Computed values

Q: What does r2SCAN+rVV10 give for the magnesium titanium nitride MgTi₃N₄ (No. 221)?
A: The magnetic moment per formula unit is 0.00 μB.

Task: estimate the r²SCAN result for the calcium cerium neptunium nitride Ca₄Ce₃NpN₈ (No. 166).
Answer: magnetic moment per formula unit 0.00 μB

Task: estimate the r2SCAN+rVV10 result for Bi2TiAlO6 (Amm2) (remark: another spin order may be lower).
Answer: magnetic moment per formula unit 0.74 μB

Task: estimate the GGA-PBE result for Y3TiO6 (Cm) (remark: another spin order may be lower).
Answer: magnetic moment per formula unit 0.94 μB